First-principles data

MACE-MPA-0 (machine-learned potential) gives Au3 Ba1 Ga2 (No. 191) a unit cell volume (Z = 1) of 134.6 Å³.